DFT (r2SCAN) gives tetragonal Ga6NiSr [P4/mmm, #123] a spectral extent of optical hyperbolicity of 0.00 eV and a ⟨ε_2^inter⟩ (800–2500 nm) of 35.
hybrid DFT (HSE06) gives monoclinic NbY2KO6 [C2/m, #12] (remark: without LO-TO splitting) an ω_max(Γ) of 817 cm-1.